First-principles data

Y2AgCu [P4/mmm] was studied in PET-MAD-S 1.6 (machine-learned potential), where its Voigt–Reuss–Hill shear modulus equals 31.67 GPa, its isotropic Young's modulus in the Voigt–Reuss–Hill (VRH) scheme equals 82.34 GPa, its elastic stiffness constant C11 equals 111.5 GPa, its elastic stiffness constant C12 equals 43.80 GPa, its elastic stiffness constant C13 equals 49.51 GPa and its elastic stiffness constant C33 equals 108.3 GPa.
ScGaInAlN4 [Pm] was studied in DFT-PBEsol, where its Voigt–Reuss–Hill shear modulus equals 66.27 GPa, its isotropic Young's modulus in the Voigt–Reuss–Hill (VRH) scheme equals 175.3 GPa, its ν_VRH equals 0.323, its polycrystalline longitudinal sound velocity equals 7.056 km/s and its transverse acoustic velocity vT in polycrystalline form equals 3.610 km/s.
Pd3AgSn2Sb6 [R-3] was studied in MACE-MPA-0 (machine-learned potential), where its Voigt–Reuss–Hill shear modulus equals 14.03 GPa, its isotropic Young's modulus in the Voigt–Reuss–Hill (VRH) scheme equals 39.33 GPa, its elastic stiffness constant C11 equals 83.15 GPa, its elastic stiffness constant C12 equals 54.40 GPa, its elastic stiffness constant C13 equals 58.67 GPa and its elastic stiffness constant C33 equals 89.05 GPa.
YRhCoP2 [I-4m2] was studied in SevenNet-0 (machine-learned potential) (remark: not the ground state), where its Voigt–Reuss–Hill shear modulus equals 47.07 GPa, its isotropic Young's modulus in the Voigt–Reuss–Hill (VRH) scheme equals 128.2 GPa, its elastic stiffness constant C11 equals 230.1 GPa, its elastic stiffness constant C12 equals 112.7 GPa, its elastic stiffness constant C13 equals 123.8 GPa and its elastic stiffness constant C33 equals 213.2 GPa.
ScSb3STe5 [Pm] was studied in MACE-MPA-0+D3(BJ) (machine-learned potential), where its Voigt–Reuss–Hill shear modulus equals 16.94 GPa, its isotropic Young's modulus in the Voigt–Reuss–Hill (VRH) scheme equals 42.44 GPa and its ν_VRH equals 0.253.
Within MACE-MPA-0 (machine-learned potential), Cu2GeO3 [Cc] is found to have a Voigt–Reuss–Hill shear modulus of 17.91 GPa, an isotropic Young's modulus in the Voigt–Reuss–Hill (VRH) scheme of 49.29 GPa, a ν_VRH of 0.376, a polycrystalline longitudinal sound velocity of 4.135 km/s, a transverse acoustic velocity vT in polycrystalline form of 1.843 km/s and a Debye temperature from elastic constants of 263.3 K.
Ta2Cr [I4/mmm] was studied in MACE-MPA-0 (machine-learned potential), where its Voigt–Reuss–Hill shear modulus equals 86.67 GPa, its isotropic Young's modulus in the Voigt–Reuss–Hill (VRH) scheme equals 232.6 GPa, its elastic stiffness constant C11 equals 407.4 GPa, its elastic stiffness constant C12 equals 178.8 GPa, its elastic stiffness constant C13 equals 165.8 GPa and its elastic stiffness constant C33 equals 370.7 GPa.
Hf2SnAs3 [P-4m2] was studied in SevenNet-0 (machine-learned potential), where its Voigt–Reuss–Hill shear modulus equals 20.07 GPa, its isotropic Young's modulus in the Voigt–Reuss–Hill (VRH) scheme equals 56.79 GPa, its elastic stiffness constant C11 equals 142.4 GPa, its elastic stiffness constant C12 equals 120.8 GPa, its elastic stiffness constant C13 equals 75.84 GPa and its elastic stiffness constant C33 equals 173.1 GPa.
Within SevenNet-l3i5 (machine-learned potential), LiGeNO [R3m] is found to have a Voigt–Reuss–Hill shear modulus of 52.35 GPa, an isotropic Young's modulus in the Voigt–Reuss–Hill (VRH) scheme of 132.6 GPa, an elastic stiffness constant C11 of 252.6 GPa, an elastic stiffness constant C12 of 87.16 GPa, an elastic stiffness constant C13 of 29.46 GPa and an elastic stiffness constant C33 of 125.4 GPa.
TiNiCo2Al10 [I4/mmm] was studied in EAM (force field) (remark: doubtful: it relaxed to a cell whose proportions differ from the given one's by over 8%), where its Voigt–Reuss–Hill shear modulus equals 23.33 GPa, its isotropic Young's modulus in the Voigt–Reuss–Hill (VRH) scheme equals 64.23 GPa, its highest phonon frequency at q = 0 for the cell used in the calculation equals 331.1 cm-1, its ν_VRH equals 0.377, its polycrystalline longitudinal sound velocity equals 5.798 km/s and its transverse acoustic velocity vT in polycrystalline form equals 2.580 km/s.
HfNb5VN7 [I4mm] was studied in MACE-MPA-0 (machine-learned potential), where its Voigt–Reuss–Hill shear modulus equals 99.10 GPa, its isotropic Young's modulus in the Voigt–Reuss–Hill (VRH) scheme equals 267.2 GPa, its elastic stiffness constant C11 equals 443.2 GPa, its elastic stiffness constant C12 equals 289.9 GPa, its elastic stiffness constant C13 equals 186.1 GPa and its elastic stiffness constant C33 equals 445.6 GPa.
C10H10Au2Cl2N2S2 [P-1] was studied in rVV10, where its Voigt–Reuss–Hill shear modulus equals 3.62 GPa, its isotropic Young's modulus in the Voigt–Reuss–Hill (VRH) scheme equals 10.01 GPa and its ν_VRH equals 0.384.